r²SCAN run on Al5P2AsSb2 in R3m, no. 160 (remark: doubtful: two programs disagree under PBEsol) finished: lattice constant c = 50.37 Å